First-principles data

compound, symmetry, functional, result
FrLuS2, P63/mmc, PET-MAD-S 1.6+D3(BJ) (machine-learned potential), volume of the conventional unit cell 225.4 Å³; number of formula units Z 2
orthorhombic NbP₂Se₇, #22, r²SCAN+rVV10, volume of the conventional unit cell 2137 Å³; number of formula units Z 8
trigonal intermetallic Ta₂VPd₉, #164, PBEsol, volume of the conventional unit cell 177.4 Å³; number of formula units Z 1; volume per atom 14.78 Å³
tetragonal BaLa₄Cu₄FeO₁₃, #83, r²SCAN+rVV10, volume of the conventional unit cell 285.7 Å³; number of atoms in the cell 23